First-principles data

With PBEsol+D3(BJ), we obtain for Na₂BrF (space group P4/mmm, tetragonal) a volume of the unit cell of 77.92 Å³ and a number of formula units Z of 1.
With TM, we obtain for Zn₂PdIr₂FeTi₂ (space group P4̄m2, tetragonal) (remark: doubtful: the cell isn't fully relaxed) a volume of the unit cell of 108.9 Å³, a number of atoms in the cell of 8 and a volume per atom of 13.61 Å³.
With r²SCAN+rVV10, we obtain for Sc14Os3Te8 (space group P4/mnc) a volume of the unit cell (Z = 2) of 1183 Å³ and a volume per atom of 23.66 Å³.
Calculations on forsterite (Mg2SiO4) (space group Pnma) with HSE yield a volume of the unit cell (Z = 4) of 289.8 Å³.
Calculations on Li5AlO4 (space group P-4m2) with GGA-PBEsol yield a volume of the unit cell of 185.4 Å³ and a number of atoms in the cell of 20.
Calculations on Al₂ZnBa (space group R3̄m, rhombohedral) with r²SCAN+D3(BJ)-ATM yield a volume of the unit cell (hexagonal axes, Z = 3) of 309.4 Å³ and a volume per atom of 25.78 Å³.
With r²SCAN, we obtain for CuLuSrS₃ (space group Cmcm, orthorhombic) a volume of the unit cell (24 atoms) of 505.2 Å³.
With r²SCAN, we obtain for WTaGeSi₃ (space group P4mm, tetragonal) a volume of the unit cell (6 atoms) of 86.05 Å³.
Calculations on CsTi3Bi5 (space group P6/mmm) with rVV10 yield a volume of the unit cell of 280.7 Å³ and a number of formula units Z of 1.
Calculations on MoCrN₂ (space group P3m1, trigonal) with PET-OMat-S (machine-learned potential) yield a volume of the unit cell (Z = 4) of 147.7 Å³.
Calculations on Ga₂PdSr (space group R3̄m, rhombohedral) with r²SCAN yield a volume of the unit cell (hexagonal axes) of 271.2 Å³ and a number of atoms in the cell of 12.
With r²SCAN, we obtain for Hf₄CN₃ (space group Cmmm, orthorhombic) a volume of the unit cell of 189.1 Å³ and a number of atoms in the cell of 16.
Calculations on Sn₃Pb₃S₄Se₂ (space group P3m1, trigonal) with r²SCAN yield a volume of the unit cell (Z = 1) of 317.6 Å³.
With PET-MAD-S 1.6 (machine-learned potential), we obtain for Ba4Sr4Si3Ge (space group P-43m) a volume of the unit cell of 475.9 Å³ and a number of formula units Z of 1.
Calculations on Ga₃Mn₅ (space group Cmmm, orthorhombic) with r²SCAN yield a volume of the unit cell (Z = 2) of 226.6 Å³.
With AM05, we obtain for GdCd₄O₁₀B₃ (space group Cm, monoclinic) a volume of the unit cell of 431.6 Å³, a number of formula units Z of 2 and a volume per atom of 11.99 Å³.
With PW91, we obtain for GeBiSbTe₄ (space group I4̄m2, tetragonal) a volume of the unit cell of 481.5 Å³ and a number of formula units Z of 2.
Calculations on PuPtP (space group P63/mmc) with r²SCAN yield a volume of the unit cell (Z = 2) of 118.7 Å³ and a volume per atom of 19.78 Å³.
Calculations on Ga₂Mn₄VTa (space group I4/mmm, tetragonal) with PET-OMat-S (machine-learned potential) yield a volume of the unit cell of 210.4 Å³ and a number of atoms in the cell of 16.
With r²SCAN+rVV10, we obtain for KAuI3 (space group P21/c) a volume of the unit cell of 754.8 Å³ and a number of formula units Z of 4.
With r²SCAN, we obtain for A15 Mo3Al (space group Pm-3n) a volume of the unit cell of 121.2 Å³ and a number of atoms in the cell of 8.
Calculations on WC-type niobium nitride with GGA-PBE yield a volume of the unit cell of 22.01 Å³ and a number of formula units Z of 1.
Calculations on CdGeBr₄ (space group C2/m, monoclinic) with rVV10 yield a volume of the unit cell of 356.3 Å³ and a number of formula units Z of 2.
Calculations on MoPd₆Si₆ (space group P6/mmm, hexagonal) with r²SCAN+rVV10 yield a volume of the unit cell (Z = 1) of 189.7 Å³.
With vdW-DF-cx, we obtain for Sn₂ZrY (space group Pm, monoclinic) a volume of the unit cell (4 atoms) of 98.04 Å³.
Calculations on strontium aluminum niobate (space group P4/mmm, tetragonal) with GGA-PBEsol yield a volume of the unit cell (10 atoms) of 119.5 Å³.
With r²SCAN, we obtain for MoCrSr₂O₅ (space group I4mm, tetragonal) a volume of the unit cell (Z = 2) of 239.8 Å³.
With PBE+U, we obtain for V₄FeMnO₁₂ (space group C2, monoclinic) a volume of the unit cell (36 atoms) of 530.6 Å³.
Calculations on Nb₂ScSi (space group P4/mmm, tetragonal) with optB86b-vdW yield a volume of the unit cell of 68.89 Å³ and a number of atoms in the cell of 4.
With r²SCAN, we obtain for Cd₃S₂Se (space group Cc, monoclinic) a volume of the unit cell (Z = 4) of 637.6 Å³ and a volume per atom of 26.57 Å³.
Calculations on Sc2Ti2N3 (space group C2/m) with r²SCAN yield a volume of the unit cell of 167.9 Å³, a number of formula units Z of 2 and a volume per atom of 11.99 Å³.
Calculations on SnGdGe (space group Cmcm, orthorhombic) with r²SCAN yield a volume of the unit cell (12 atoms) of 292.9 Å³ and a volume per atom of 24.41 Å³.